Simulation summary

1. tetragonal FeRh<sub>3</sub> (space group I4/mmm): r2SCAN average energy of a set of vacancies 1.84 eV